First-principles data

Crystal & Space group & Functional & net magnetic moment μ [μB per atom] \\
\hline
CeRuAsN & P4/nmm & DFT (r2SCAN) & 0.00 \\
Cs$_2$NpF$_6$ & P$\bar{3}$m1 & DFT (r2SCAN) & 0.00 \\
Ba$_2$CaMoO$_6$ & I4/m & DFT (r2SCAN) & 0.00 \\
Hf$_3$Mn$_2$Ir & P$\bar{3}$m1 & DFT (r2SCAN) & 0.87 \\